Calculated properties

Nb2Cu2GeSi [P4mm, tetragonal] was studied in r2SCAN, where its atomic volume equals 14.3 Å3/atom.